{"compound": "SrGeO2", "space_group": "Cc", "method": "r2SCAN meta-GGA", "volume of the conventional unit cell (16 atoms) [Å³]": 269.6}
{"compound": "In2 S3", "space_group": "No. 167", "method": "r2SCAN meta-GGA", "conventional cell volume (hexagonal axes) [Å³]": 669.1, "number of formula units Z": 6}
{"compound": "Ga2 Ge1 Li2 Si1", "space_group": "No. 115", "method": "DFT (PBEsol)", "remark": "doubtful", "unit cell volume (6 atoms) [Å³]": 103.4, "volume per atom [Å³]": 17.23}
{"compound": "C22H14N2", "space_group": "P21/c", "method": "PBEsol+D3", "cell volume (76 atoms) [Å³]": 654.3}
{"compound": "ordered In0.875Al0.125N", "space_group": "No. 111", "method": "PBE+D3(BJ)", "unit cell volume [Å³]": 244.0, "number of atoms in the cell": 16, "volume per atom [Å³]": 15.25}
{"compound": "Al1 As2 Ga3 N2", "space_group": "No. 25", "method": "r2SCAN meta-GGA", "unit cell volume [Å³]": 129.9, "number of formula units Z": 1, "volume per atom [Å³]": 16.23}
{"compound": "Nd1 O4 Ta1", "space_group": "No. 36", "method": "r2SCAN+rVV10", "volume of the unit cell [Å³]": 316.6, "number of atoms in the cell": 24, "volume per atom [Å³]": 13.19}
{"compound": "N1 Na1 O2", "space_group": "No. 44", "method": "r2SCAN meta-GGA", "volume of the unit cell [Å³]": 102.3, "number of atoms in the cell": 8}
{"compound": "Ge2 Pd2 U1", "space_group": "No. 139", "method": "DFT-LDA", "volume of the conventional unit cell [Å³]": 170.9, "number of atoms in the cell": 10, "volume per atom [Å³]": 17.09}
{"compound": "O4 Si1 Sn1", "space_group": "No. 4", "method": "DFT (PBEsol)", "unit-cell volume [Å³]": 176.3, "number of formula units Z": 2, "volume per atom [Å³]": 14.69}
{"compound": "WMo3Se2Te6", "space_group": "Pm", "method": "PBE+D3(BJ)", "unit cell volume (12 atoms) [Å³]": 279.7}
{"compound": "Fe2PtNi9", "space_group": "Cmmm", "method": "MACE-MPA-0 (machine-learned potential)", "unit-cell volume (Z = 2) [Å³]": 276.7}
{"compound": "BaCeP2", "space_group": "R-3m", "method": "r2SCAN meta-GGA", "cell volume V (hexagonal axes, Z = 3) [Å³]": 349.0, "volume per atom [Å³]": 29.08}
{"compound": "O3 Pb1 Zr1", "space_group": "No. 99", "method": "DFT-LDA", "cell volume [Å³]": 70.50, "number of atoms in the cell": 5}
{"compound": "Mn1 Pb1 Y1", "space_group": "No. 194", "method": "HSE06 hybrid DFT", "volume of the unit cell [Å³]": 147.6, "number of atoms in the cell": 6}
{"compound": "Al1 P1 Sb1 Tl1", "space_group": "No. 25", "method": "MS1", "unit cell volume [Å³]": 227.9, "number of atoms in the cell": 8}
{"compound": "Ag8 Bi1 Ca2 Sb1", "space_group": "No. 115", "method": "r2SCAN meta-GGA", "unit cell volume [Å³]": 254.5, "number of formula units Z": 1}
{"compound": "Ru2PtCuAl2", "space_group": "C2", "method": "PET-OMat-S (machine-learned potential)", "volume of the conventional unit cell (Z = 2) [Å³]": 167.7}
{"compound": "BaPbSnTeSe2", "space_group": "Pmn21", "method": "r2SCAN+rVV10", "unit cell volume (Z = 2) [Å³]": 391.9}
{"compound": "Ba1 Ge3 Na1 Te1", "space_group": "No. 63", "method": "r2SCAN+rVV10", "unit cell volume (Z = 4) [Å³]": 700.6}
{"compound": "Zn2VSe4", "space_group": "I-4", "method": "PET-OMat-S (machine-learned potential)", "unit cell volume [Å³]": 348.3, "number of formula units Z": 2, "volume per atom [Å³]": 24.88}
{"compound": "Se5 Sn4 Zn1", "space_group": "No. 139", "method": "DFT (PBEsol)", "conventional cell volume [Å³]": 503.2, "number of formula units Z": 2}
{"compound": "Ac1 Fe1 H6 Li1", "space_group": "No. 156", "method": "PET-OMat-S (machine-learned potential)", "unit-cell volume (9 atoms) [Å³]": 89.04}
{"compound": "FeAl2O4", "space_group": "Fd-3m", "method": "CHGNet 0.3.0 (machine-learned potential)", "volume of the conventional unit cell [Å³]": 561.2, "number of formula units Z": 8}